| Compound | Symmetry | Functional | Result |
|---|---|---|---|
| sodium strontium plutonium chloride NaSrPuCl6 | P-31c | r²SCAN+U | saturation magnetisation μ_0M_s 0.22 T |
| Nb2MoTe2Se4 | R3m | r²SCAN+rVV10 | saturation magnetisation μ_0M_s 0.093 T; spin polarization at the Fermi level -54 % |
| Tl2Ag2USe4 | C2/m | r²SCAN+rVV10 | saturation magnetisation μ_0M_s 0.10 T |
| Y2RhIr | P4/mmm | r²SCAN | saturation magnetisation μ_0M_s 0.022 T; spin polarization at the Fermi level 8 % |
| barium platinum nitride Ba8PtN2 | C2/c | r²SCAN+rVV10 | saturation magnetisation μ_0M_s 0.014 T; spin polarization at the Fermi level -20 % |
| Rh-Pd-Pt compound Rh2Pd3Pt2 | P-1 | r²SCAN | saturation magnetisation μ_0M_s 0.51 T; spin polarization at the Fermi level -12 % |
| lithium barium neptunium fluoride LiBaNpF8 | I-4 | r²SCAN | saturation magnetisation μ_0M_s 0.13 T |
| iron aluminum carbide Fe6Al2C | P4/mmm | r²SCAN | saturation magnetisation μ_0M_s 0.62 T; spin polarization at the Fermi level -12 % |